We ran r2SCAN + spin-orbit coupling on C$_{8}$H$_{14}$N$_{2}$O$_{7}$ (P$\bar{1}$, no. 2) and found that its valence spin splitting is 0.00 meV, its valence spin splitting coefficient α is 0.00 eV Å, its conduction spin splitting is 0.00 meV and its conduction spin splitting coefficient α is 0.00 eV Å.

We ran hybrid DFT (HSE06) on a substitutional magnesium atom paired with the carbon self-interstitial (Mg$_\text{C}$–C$_\text{i}$) in cubic diamond (C) (remark: Mg_C–C_i(+2) has rearranged away from the named sites) and found that its net spin moment (charge +2) is 0 μB.

When the 189Os Mössbauer spectrum of Ba$_{2}$OsH$_{6}$ (Fm$\bar{3}$m, no. 225) is calculated with DFT (r2SCAN), the isomer shift against a source of ¹⁸⁹Ir (Os) is 0.36 mm/s and the quadrupole coupling (Os) is 0.00 mm/s.

When Ti$_{5}$Au$_{2}$Si$_{2}$ (Cmce, no. 64) is calculated with DFT (r2SCAN), the formation energy is -0.58 eV per atom.